When Li2PaPuCl8 (P-1) is calculated with HSE06, the calculated energy band gap is 0.4 eV.
When the Te-H pair (Te_{As}–H_{i}) in CuAu-type In0.5Ga0.5As (ordered alloy phase) is calculated with HSE06 (remark: the host may rearrange around Te_As–H_i(0)), the Eb (Te_{As}^1+ + H_{i}^1+ + 2 e⁻ -> (Te_{As}–H_{i})^0, positive = bound) is 0.29 eV.
When Cs3BaPb2Po(CO3)2F3 (P3m1) is calculated with PBE0, the magnetization M is 0.0 μ_B/atom.
When V4GaSi (P4/mmm) is calculated with PBEsol, the volume is 13 Å³ per atom.
When an a-SiO2/mostly crystalline HfO2 interface with a 50/50 Pa/Ta mixed-oxide layer at 3.6×10¹⁴ cations per cm² is calculated with r2SCAN (remark: a learned potential made the glass; this method failed its lab check), the ΔVth is -0.216 V, the added stack thickness Δt is 1.672 Å and the energy difference ΔE per cation relative to the parent oxide crystal is 0.314 eV.
We ran r2SCAN+rVV10 on HgGaPaCl6 (P-31c) and found that its EFG Vzz (Cl) is 3.19 ×10²¹ V/m², its Cl-site field-gradient asymmetry parameter is 0.82, its Cl quadrupolar coupling constant CQ (absolute value) is 6.31 MHz and its highest Cl NQR frequency is 3.49 MHz.
We ran r2SCAN on Sc2MgPt9 (P4/mmm) and found that its small-sphere absorption in water over the 400–700 nm range is 8.4 μm²/μm³ and its small-sphere absorption in water over the 700–1350 nm range is 5.3 μm²/μm³.
We ran r2SCAN+rVV10 on a hexagonal VP(10-10)/bcc W(100) stack and found that its work of separation is 4.30 J/m^2, its shortest interatomic distance across the interface is 2.37 Å and its work function of the film minus that of the substrate is 0.63 eV.
When BaSc2Se4 (Cmcm) is calculated with r2SCAN+rVV10, the EFG Vzz (Ba) is 5.75 ×10²¹ V/m², the Ba-site field-gradient asymmetry parameter is 0.66, the Ba quadrupolar coupling constant CQ (absolute value) is 32.8 MHz, the highest Ba NQR frequency is 17.6 MHz, the EFG Vzz (Sc) is -2.89 ×10²¹ V/m² and the Sc-site field-gradient asymmetry parameter is 0.33.
We ran PET-MAD-S 1.6 (machine-learned potential) on Cd3BeS2Te2 (Pmm2) and found that its K0 is 52 GPa.
When Tl2Cu2USe4 (C2/m) is calculated with r2SCAN+rVV10, the ΔHf is -0.8 eV/atom.
When Ba6PtS5 (C2/m) is calculated with r2SCAN and r2SCAN+rVV10, the high-frequency relative permittivity is 5.00, the ionic dielectric constant is 8.14, the n is 2.24, the linear birefringence is 0.001, the sub-gap reflectivity R is 0.146 and the clamped-ion polarisability is 53.2 Å³ per formula unit.
We ran r2SCAN on V6AlSb (Pm-3) and found that its G-modulus is 54.1 GPa, its E-modulus is 147 GPa, its negative ratio of transverse to axial strain is 0.36, its mass per unit volume is 6.61 g/cm^3, its B is 175 GPa and its universal elastic anisotropy index is 0.46.
We ran HSE06 on the random-alloy phase of Ru0.133Ge0.867Te (R3m) and found that its calculated energy band gap is 0.4 eV.
When a neutral O vacancy (VO) in Lu2BiO2 (I4/mmm) (in the oxygen-rich limit) is calculated with r2SCAN, the ΔEf is 6.6 eV.
When Ta2MoSi6 (C222) is calculated with r2SCAN, the electron-phonon resistivity at 300 K is 44 μΩ cm.
When ordered Mg0.4Cd0.2Zn0.4S (Cmc2_1) is calculated with r2SCAN, the calculated minimum direct energy gap is 2.93 eV.
We ran r2SCAN on LaYCu2O2Te2 (P4mm) (remark: has imaginary modes) and found that its most negative phonon frequency is -11 cm-1, its ω_max is 530 cm-1 and its highest zone-centre LO frequency is 527 cm-1.
When CdSn4Se5 (I4) is calculated with HSE06, the calculated largest gap near EF is 0.200 eV and the calculated energy gap between occupied and unoccupied states is 0.200 eV.
When ordered Mg0.25Cd0.5Zn0.25Te(1 1 0) (I-4) (CdZnTe2-terminated, with Te beneath, from the bulk band edges) is calculated with HSE06, the surface IP is 6.0 eV.
We ran r2SCAN on Hf4ZrCu (P4/mmm) and found that its N(EF) is 0.95 per eV per atom.
In the lab, AgGaSe2 (I-42d) shows a formation enthalpy of -239.4 kJ/mol (298 K, EMF). When chalcopyrite silver selenogallate is calculated with PBEsol, the ΔHf is -0.4 eV/atom.
When layered perovskite LiLaTiO4 (temp. 300 K) is calculated with r2SCAN, the grain-interior phonon thermal conductivity parallel to a at 100 nm grain size is 5.5 W m⁻¹ K⁻¹, the b-axis lattice thermal conductivity of a single 100 nm grain is 5.5 W m⁻¹ K⁻¹ and the c-axis κph within one 100 nm crystallite is 3.4 W m⁻¹ K⁻¹.
When Mg2ScWO6 (P1) is calculated with r2SCAN+U, the hole mass mh at 10 degrees from [11−1] is 3.9 mₑ and the hole mass mh at 25 degrees from [1−1−1] is 9.1 mₑ.